Q: What does r²SCAN+rVV10 give for MgAu2F8 (C2/m) (remark: without LO-TO splitting)?
A: The highest zone-center phonon frequency is 616 cm-1.

Task: estimate the r2SCAN result for YZrNi8B2 (P6/mmm).
Answer: field gradient Vzz (Y) 5.67 ×10²¹ V/m², field gradient's asymmetry (Y) 0.00, field gradient Vzz (Zr) 5.37 ×10²¹ V/m², field gradient's asymmetry (Zr) 0.00, quadrupole coupling size (Zr) 22.9 MHz and highest NQR line (Zr) 6.86 MHz